First-principles data

Formula & Symmetry & System & Method & Remark & Result \\
\hline
iodosyl sulfate (SI$_2$O$_6$) & C2/c & (001)-oriented surface, top layer O, then 2 O, from the bulk band edges & r2SCAN+rVV10 & - & surface electron affinity (EA) 5.2 eV \\
VSCl & C2/m & - & r2SCAN+D3(BJ) & doubtful & bulk modulus K 36 GPa \\
Re$_2$CsO$_6$(170) surface & Cmmm & - & r²SCAN & - & electron work function 4.3 eV \\
TaK$_3$Te$_4$ & I$\bar{4}$3m & - & PBEsol & - & lowest ω$_{opt}$(Γ) (< 0 if imaginary) 45.84 cm⁻¹; signed birefringence (n$_ε$ − n$_ω$) 0.000 \\
WMg$_2$CuO$_6$ & P1 & - & r²SCAN & - & net magnetization 0.0 Bohr magnetons per atom \\
GaGeF$_5$ & Immm & - & HSE06 & - & calculated direct gap E$_g$^dir 5.74 eV; calculated energy gap including spin-orbit interaction 4.63 eV \\
RhNi$_2$Fe & I$\bar{4}$m2 & - & r²SCAN & - & spectral reflectance R(λ) at 450 nm 66 %; spectral reflectance R(λ) at 550 nm 66 %; spectral reflectance R(λ) at 633 nm 65 %; spectral reflectance R(λ) at 650 nm 65 % \\
In5As3S3 & Pmm2 & - & r2SCAN+SOC & The undoped crystal's own electrons and holes change the coefficient by 10 μV/K or more up to 10¹⁸ per cm³ at 900 K, and the second set's often at heavier doping and lower temperature too. Those values hang on the gap, and on giving electrons and holes the same relaxation time. r2SCAN usually makes a gap too narrow. HSE06 gives these bands a gap of 0.98 eV & thermoelectric power of the undoped crystal parallel to the b axis at 600 K -639 μV K⁻¹; thermoelectric power of the undoped crystal parallel to the b axis at 900 K -453 μV K⁻¹; intrinsic Seebeck coefficient along the c axis at 600 K -432 μV K⁻¹; intrinsic Seebeck coefficient along the c axis at 900 K -331 μV K⁻¹ \\